Simulation summary

Task: estimate the r²SCAN+U result for triclinic Mo2NpLi2O10 in P-1.
Answer: energy above the convex hull 0.0 meV atom⁻¹ and density ρ 4.44 g/cm³

Task: estimate the r²SCAN result for orthorhombic Ni2Hf3Si3 in Cmcm.
Answer: fraction of the positive contribution to thermal expansion canceled by modes with negative Grüneisen parameters at room temperature (r2SCAN) 0.00 %, mean linear thermal expansion coefficient at room temperature within the full quasi-harmonic approximation (r2SCAN) 8.2 10⁻⁶/K and mean linear CTE mismatch with 21 × 10⁻⁶/K at room temperature (r2SCAN) 13.0 10⁻⁶/K

Task: estimate the HSE06 result for monoclinic PuAcN3 in C2/m.
Answer: calculated minimum vertical gap between the valence and conduction bands 1.73 eV

Task: estimate the GGA-PBEsol result for tetragonal LiSrTeF in P4/nmm.
Answer: calculated minimum direct band gap 2.535 eV

Task: estimate the r²SCAN result for hexagonal InZnTi4O2 in P-6m2.
Answer: lightness in the CIE L*a*b* color space 80, a* coordinate in CIELAB color space -1, b* value 4 and chroma C* 4

Q: What does r²SCAN give for KNa11Al4F24 in P1 (remark: without LO-TO splitting)?
A: The highest-frequency Γ mode without LO–TO splitting is 668 cm^-1.

Q: What does r²SCAN+U give for tetragonal MnMgK2F6 in P4/mmm?
A: The total magnetic moment per atom is 0.00 μB/atom.

Q: What does r²SCAN+rVV10 give for amorphous boron calcium oxynitride (Ca/(B+Ca) = 0.37, N/(N+O) = 0.24) (remark: a learned potential made the glass)?
A: The longitudinal speed of sound is 5.97 km/s and the shear-wave velocity VS is 2.98 km/s.

Task: estimate the HSE06 result for monoclinic Ge3Si4C3 in Cm (ε_biax = +0.5% in the (100) plane).
Answer: mean atomic volume 14.3 A^3/atom

Task: estimate the MACE-MPA-0 (machine-learned potential) result for tetragonal NiAg8 in I4/mmm (ε_biax = -1.5% in the (001) plane).
Answer: mean atomic volume 17.1 A^3/atom

Q: What does HSE06 give for HgTiPt6 in P4/mmm?
A: The average DOS within approximately ±0.2 eV of the Fermi level is 0.485 states/eV per atom.

Q: What does r²SCAN+rVV10 give for monoclinic YTmRb2S4 in P2/m?
A: The VB1–VB2 splitting is 0.00 eV.

Task: estimate the r²SCAN+rVV10 result for rhombohedral GdTlTe2 (10-14) in R-3m (terminated by Te over TlGd).
Answer: surface energy 0.43 J m⁻²

Task: estimate the HSE06 result for monoclinic SnSr2GeTe4 in P2/m.
Answer: calculated minimum vertical gap between the valence and conduction bands 1.69 eV, calculated electronic band gap Eg with SOC included 1.55 eV and calculated smallest direct gap including spin–orbit coupling (SOC) 1.55 eV

Task: estimate the r²SCAN+rVV10 result for a-Ge0.1Sb0.11Se0.79 (remark: a learned potential made the glass).
Answer: density ρ 4.47 g/cm³

Task: estimate the r²SCAN result for triclinic ZrHf7O16 (1 0 0) in P-1 (terminated by 2 O over 2 O and HfZrO2).
Answer: surface energy 1.69 J m⁻²

Q: What does r²SCAN give for cubic GaCuPd2 in Fm-3m?
A: The average Bader charge of Pd is -0.43 e, the average Bader charge of Cu is 0.23 e and the average Bader charge of Ga is 0.63 e.

Task: estimate the r²SCAN + SOC result for holes in rhombohedral In2C3N6 in R-3c.
Answer: Seebeck coefficient (1e+18 cm⁻³ doping, 600 K) 782 uV/K, Seebeck coefficient (1e+19 cm⁻³ doping, 600 K) 584 uV/K, Seebeck coefficient (1e+20 cm⁻³ doping, 600 K) 385 uV/K and Seebeck coefficient (1e+21 cm⁻³ doping, 600 K) 188 uV/K

Q: What does r²SCAN give for Ni4AlGe in Pmc21?
A: The mean atomic volume is 11.3 A^3/atom.

Q: What does r²SCAN+rVV10 give for monoclinic VTaC in P2/m?
A: The mean atomic volume is 12.2 A^3/atom.

Q: What does r²SCAN give for BeSiAsP in Cc?
A: The Be–P nearest-neighbor distance is 2.18 Å, the Be–As nearest-neighbor distance is 2.25 Å and the Si–P nearest-neighbor distance is 2.26 Å.

Task: estimate the r²SCAN result for CePd2Ga in Pnma.
Answer: electronic density of states at the Fermi level N(EF) 0.67 per eV per atom

Q: What does HSE06 give for triclinic C9H19O5P in P-1?
A: The calculated energy band gap is 6.50 eV.

Task: estimate the r²SCAN result for rhombohedral CuCo3Mg2 in R-3m.
Answer: partial DOS of Co 3d states at EF per eV and Co atom 0.89 and partial DOS of Cu 3d states at EF per eV and Cu atom 0.19

Task: estimate the CHGNet 0.3.0 (machine-learned potential) result for monoclinic NiTi4Hf2Sb in Pm (ε_biax = -0.8% in the (100) plane).
Answer: mean atomic volume 17.9 A^3/atom

Q: What does r²SCAN+rVV10 give for triclinic C14H14F3NO3 in P-1?
A: The average Bader charge of C is 0.39 e, the average Bader charge of H is 0.11 e, the average Bader charge of O is -1.22 e, the average Bader charge of N is -1.30 e and the average Bader charge of F is -0.68 e.

Task: estimate the GGA-PBEsol result for a neutral aluminum antisite on the tantalum site (site 4 of 4) in trigonal AlTa2Zr2C3 in P3m1 (48 atoms/cell).
Answer: average DOS within approximately ±0.4 eV of the Fermi level 0.370 states/eV per atom

Q: What does r²SCAN give for Sm3TbO6 in R-3?
A: The electron effective mass in the ab plane is 0.50 mₑ and the me*[001] is 0.43 mₑ.

Q: What does r²SCAN give for orthorhombic NiSrGe2 in Cmcm?
A: The Sr RMS displacement per axis at 298 K is 0.085 Å, the Ni RMS displacement per axis at 298 K is 0.089 Å and the Ge RMS displacement per axis at 298 K is 0.089 Å.

Q: What does PET-OMAD-S (machine-learned potential) give for trigonal InVNbC in P-3m1?
A: The lowest ω_opt(Γ) (< 0 if imaginary) is 66.44 cm^-1.

Task: estimate the r²SCAN result for orthorhombic Pt13Ni3 in Amm2.
Answer: ΔHf -0.06 eV per atom

Q: What does r²SCAN+U give for O'3-NiNaO2 in C2/m (evaluated at temperature T = 300 K)?
A: The 50% thermal conductivity accumulation frequency at 100 nm grain size is 171 cm^-1 and the 90% thermal conductivity accumulation frequency at 100 nm grain size is 337 cm^-1.